Computed values

Compound	Symmetry	Method	Colour CIELAB (L*)	Colour CIELAB (a*)	Colour CIELAB (b*)	Colour CIELAB (C*)
MgGa2Al6 intermetallic	C2/m	r2SCAN	96	0.00	-1	1
Y2Ru5GeB2	P4/mbm	r2SCAN	70	3	-1	3
yttrium sulfide Y4S3	R-3m	r²SCAN+rVV10	86	-8	21	23
calcium palladium zinc silicide CaPdZn2Si	Imm2	r2SCAN	82	0.00	6	6
BaRu4Sn6 intermetallic	I-42m	r2SCAN	74	-1	-4	4
La2Bi2OS4F	P-4m2	r2SCAN	58	-4	-6	7
Y10RuAl3 intermetallic	P63/mmc	r2SCAN	79	-3	0.00	3
YScNi2	P4/mmm	r2SCAN	70	2	-1	2